DFT results

At the r²SCAN level, a neutral Te vacancy in Ba3SiTeSe4 (I4/mcm) shows a vacancy-induced change in total magnetic moment of 0.88 μ_B.